{"compound": "Ag3Dy2CsTe5", "space_group": "Cmcm", "method": "r²SCAN+rVV10", "formation energy from the elements [eV/atom]": -1.0}
{"compound": "GaTa2C", "space_group": "R-3m", "method": "PBEsol+SOC", "remark": "doubtful: it includes the strain energy of another functional's geometry", "formation energy from the elements [eV/atom]": -0.5}
{"compound": "CsK5P2", "space_group": "P3m1", "method": "HSE06", "remark": "doubtful: it includes the strain energy of another functional's geometry", "formation energy from the elements [eV/atom]": -0.2}
{"compound": "Zn3MgSe2Te2", "space_group": "Cm", "method": "r²SCAN-L", "remark": "doubtful: it includes the strain energy of another functional's geometry", "formation energy from the elements [eV/atom]": -0.7}
{"compound": "Ni7GeAs2", "space_group": "I4/mmm", "method": "LDA", "remark": "doubtful: it includes the strain energy of another functional's geometry", "formation energy from the elements [eV/atom]": -0.3}
{"compound": "stannite CZGeSe", "method": "PBE0", "formation energy from the elements [eV/atom]": -0.5}
{"compound": "Zn3Ni2Rh", "space_group": "P4/mmm", "method": "r²SCAN", "formation energy from the elements [eV/atom]": -0.3}
{"compound": "CrBO3", "space_group": "R-3c", "method": "r²SCAN+U", "formation energy from the elements [eV/atom]": -2.5}
{"compound": "Ba3PbSn4O12", "space_group": "R3m", "method": "r²SCAN", "formation energy from the elements [eV/atom]": -2.2}
{"compound": "Au2Pd15La2", "space_group": "R-3m", "method": "r²SCAN", "formation energy from the elements [eV/atom]": -0.4}
{"compound": "Sn4Se7", "space_group": "R-3", "method": "r²SCAN+rVV10", "formation energy from the elements [eV/atom]": -0.4}
{"compound": "Pt3S2", "space_group": "Cmmm", "method": "r²SCAN+rVV10", "formation energy from the elements [eV/atom]": -0.1}
{"compound": "Ni2CoAs4", "space_group": "C2/m", "method": "r²SCAN", "formation energy from the elements [eV/atom]": -0.2}
{"compound": "half-Heusler hafnium nickel stannide", "space_group": "F-43m", "method": "HSE06+D3", "formation energy from the elements [eV/atom]": -0.8}
{"compound": "Th2NdAs3", "space_group": "Immm", "method": "r²SCAN+rVV10", "formation energy from the elements [eV/atom]": -1.7}
{"compound": "Ir2NiAg3", "space_group": "C2/m", "method": "PBEsol", "formation energy from the elements [eV/atom]": 0.3}
{"compound": "C6H5Cl3Se", "space_group": "P-1", "method": "r²SCAN+rVV10", "formation energy from the elements [eV/atom]": -0.1}
{"compound": "Cu5Ni4La2", "space_group": "Fmmm", "method": "r²SCAN", "formation energy from the elements [eV/atom]": -0.1}
{"compound": "Sc4Cu3Te8", "space_group": "Imm2", "method": "r²SCAN+rVV10", "formation energy from the elements [eV/atom]": -1.0}
{"compound": "Mn2NaH2Si3BO11", "space_group": "P-1", "method": "r²SCAN+U", "formation energy from the elements [eV/atom]": -2.5}
{"compound": "V6Cr5Mn", "space_group": "Immm", "method": "r²SCAN", "formation energy from the elements [eV/atom]": 0.0}
{"compound": "CoAg2Rb3F9", "space_group": "C2/m", "method": "r²SCAN+U", "formation energy from the elements [eV/atom]": -2.3}
{"compound": "V2SnBaO8", "space_group": "C2/m", "method": "r²SCAN", "formation energy from the elements [eV/atom]": -2.6}
{"compound": "GdGaO3", "space_group": "C2/m", "method": "r²SCAN", "formation energy from the elements [eV/atom]": -2.7}